Simulation summary

| Formula | Space group | Method | Remark | Mixing enthalpy with respect to P4/mmm Sc3CoIn2 and P4/mmm Sc3NiIn2 [meV atom⁻¹] |
|---|---|---|---|---|
| Sc6CoNiIn4 | I4/mmm | mBEEF | doubtful: it includes the strain energy of another functional's geometry | 6.642 |